Zr3GeSi (#12), Sb_{Si} defect, 1 in 6
functional: r²SCAN
electronic density of states near the Fermi level (within about 0.4 eV): 0.665 states/eV per atom

SrCaAu2Ga2 (P-3m1), -3% uniaxial strain along [0001]
functional: GGA-PBEsol
atomic volume: 22 Å³ per atom